Calculated properties

Q: What does r2SCAN give for SrCaZnP<sub>2</sub> (strontium calcium zinc phosphide) (space group Cmc2<sub>1</sub>) (at 600 K)?
A: The frequency below which heat is carried (50%) is 49 cm-1 and the frequency below which heat is carried (90%) is 137 cm-1.

Q: What does r2SCAN+U give for Co1 Ge1 O6 Te1 (space group P-31c) (at 600 K)?
A: The frequency below which heat is carried (50%) is 79 cm-1 and the frequency below which heat is carried (90%) is 261 cm-1.

Task: estimate the r2SCAN+rVV10 result for La<sub>3</sub>MgAlSe<sub>7</sub> (lanthanum magnesium aluminum selenide) (space group P6<sub>3</sub>) (at 600 K).
Answer: frequency below which heat is carried (50%) 31 cm-1 and frequency below which heat is carried (90%) 94 cm-1

Q: What does r2SCAN give for Ca2TaWN5 (space group Cmc21) (at 600 K)?
A: The frequency below which heat is carried (50%) is 76 cm-1 and the frequency below which heat is carried (90%) is 259 cm-1.

Q: What does r2SCAN give for AgCuAl<sub>2</sub>Se<sub>4</sub> (silver copper aluminum selenide) (space group I-42m) (at 300 K)?
A: The frequency below which heat is carried (50%) is 33 cm-1 and the frequency below which heat is carried (90%) is 126 cm-1.

Q: What does r2SCAN give for BaPdO<sub>2</sub> (barium palladium oxide) (space group Cmcm) (at 600 K)?
A: The frequency below which heat is carried (50%) is 61 cm-1 and the frequency below which heat is carried (90%) is 207 cm-1.

Task: estimate the r2SCAN result for alpha-moly disilicide (space group I4/mmm) (at 600 K).
Answer: frequency below which heat is carried (50%) 187 cm-1 and frequency below which heat is carried (90%) 322 cm-1

Task: estimate the r2SCAN result for SrMg<sub>2</sub>Al<sub>2</sub>N<sub>4</sub> (strontium magnesium aluminum nitride) (space group Cm) (at 300 K).
Answer: frequency below which heat is carried (50%) 88 cm-1 and frequency below which heat is carried (90%) 356 cm-1

Task: estimate the r2SCAN result for 27R-carborundum (at 300 K).
Answer: frequency below which heat is carried (50%) 167 cm-1 and frequency below which heat is carried (90%) 361 cm-1

Q: What does r2SCAN+rVV10 give for BaAu2GeS4 (space group I222) (at 600 K)?
A: The frequency below which heat is carried (50%) is 27 cm-1 and the frequency below which heat is carried (90%) is 69 cm-1.

Task: estimate the r2SCAN+U result for spinel magnesium ferrite (at 600 K).
Answer: frequency below which heat is carried (50%) 64 cm-1 and frequency below which heat is carried (90%) 188 cm-1

Task: estimate the r2SCAN result for copper indium disulfide (space group Pna2<sub>1</sub>) (at 300 K).
Answer: frequency below which heat is carried (50%) 34 cm-1 and frequency below which heat is carried (90%) 82 cm-1